First-principles data

| compound | symmetry | system | functional | remark | result |
|---|---|---|---|---|---|
| Cu$_{3}$Al(100) on a PbSe(111) substrate | - | - | r²SCAN+rVV10 | this method failed a lab check: work of separation | work per unit area to separate the interface into two free surfaces 0.562 J/m^2 |
| BaAgAuGe$_{2}$ | I$\bar{4}$m2 | - | DFT (r2SCAN) | - | minimum Ge–Ge interatomic distance 2.57 Å; nearest-neighbour Ag–Ge distance 2.69 Å; nearest-neighbour Au–Ge distance 2.69 Å; nearest-neighbour Ba–Ge distance 3.52 Å |
| Ba$_{2}$Au | I4/mmm | - | DFT (PBEsol) | - | enthalpy of formation -0.49 eV/atom |
| ZrCl$_{3}$Br | Pmn2$_{1}$ | in the unit cell of SnCl$_{3}$Br | HSE06+D3(BJ) | - | calculated smallest valence-to-conduction band gap at the same k-point 5.135 eV |
| K2CdNpS4 | P2/m | - | hybrid DFT (HSE06) | - | calculated minimum direct band gap 2.43 eV |
| ordered Hf$_{0.75}$Zr$_{0.25}$C | R$\bar{3}$m | - | DFT (r2SCAN) | - | incompressibility 242 GPa |
| BiCoSeO$_{6}$ | P$\bar{3}$1c | - | r²SCAN with spin–orbit coupling | - | VB spin splitting 0.00 meV; spin-splitting parameter α of the valence band 0.00 eV Å; energy separation of the spin-split conduction bands 0.00 meV; conduction-band spin-splitting constant α 0.00 eV Å |
| La$_{2}$IrPd$_{3}$Ge$_{4}$ | P4mm | - | DFT (r2SCAN) | - | intensity reflection coefficient at 450 nm 36 %; intensity reflection coefficient at 550 nm 40 %; intensity reflection coefficient at 633 nm 54 %; intensity reflection coefficient at 650 nm 55 % |